According to r2SCAN+rVV10, the (010) surface of Ag(NO3)2 (space group C2/c) (remark: about 0.3 eV more on a face of like energy; a learned potential puts a cut that couldn't be used 0.08 J/m² lower) has an E_vac − E_CBM (semilocal DFT) of 6.83 eV and a semilocal ionisation potential IP = E_vac − E_V of 7.11 eV.
At the DFT (r2SCAN) level, EuCrH₅ (space group Pnma) shows a D(E_F) of 0.10 per eV per atom.